Calculated properties

Li6O(AsO4)Br (F-43m); DFT (r2SCAN); calculated electronic band gap: 4.60 eV